Computed values

In3AlTe6 in Pm was studied in DFT (r2SCAN), where its density equals 4.39 g/cm³, its energy above competing phases equals 12 meV/atom and its cohesive energy equals 2.91 eV/atom. LiBaP7 in R3m was studied in DFT (r2SCAN), where its magnetic moment equals 0.00 μB/atom. When Al (Fm-3m) is measured, a = 4.04 Å (fcc, 298 K) and the density is 2.7 g/cm³ (cubic, 293 K). Al in Fm-3m was studied in DFT (PBEsol), where its lattice constant a equals 4.014 Å, its density equals 2.772 g/cm³, its mean distance to the nearest neighbour equals 2.838 Å and its mean distance from Al to its 12 nearest neighbours equals 2.838 Å. Within PBE0, HfNiGe in F-43m is found to have a theoretical smallest direct gap of 2.453 eV. Within DFT (r2SCAN), LaNb3O6 in R32 is found to have a density of 6.26 g/cm³ and a cohesive energy of 7.02 eV/atom. CrHSeS in I4_1md was studied in DFT (PBE), where its formation energy equals -0.41 eV/atom. Within r2SCAN+rVV10, Sb2SeI in P-3m1 is found to have a formation energy of -0.23 eV/atom. Within DFT-LDA, CsCl-type RuGa (+2% biaxial strain in the (110) plane) (remark: without LO-TO splitting) is found to have a highest zone-center phonon of 234 cm-1. Within DFT (PBEsol), LuGaI in P-3m1 is found to have a product of λ and the phonons' mean square energy of 48 meV² and a logarithmic mean energy of the phonons that couple of 12.3 meV. TaRh3H in Pm-3m was studied in DFT (r2SCAN), where its formation energy equals -0.50 eV/atom. Measurements on KNbO3 (Amm2) find a density of 4630 kg/m³ (single crystal). Within DFT (r2SCAN), KNbO3 (potassium niobate) in R-3 is found to have a density of 3.93 g/cm³, an energy above competing phases of 31 meV/atom and a cohesive energy of 5.91 eV/atom. Within DFT (r2SCAN), MgPdAl in P4/nmm is found to have a share of sunlight that a flat surface absorbs of 22 %, a plasmonic quality −ε1/ε2 at 800 nm of 1.06, a reflectance at 800 nm of 80 %, a transmittance of daylight through a film 10 nm thick of 33 %, a contrast of the reflectance between polarisations at 800 nm of 3 points and a ratio of the second-greatest to the greatest of the three principal plasma energies of 1.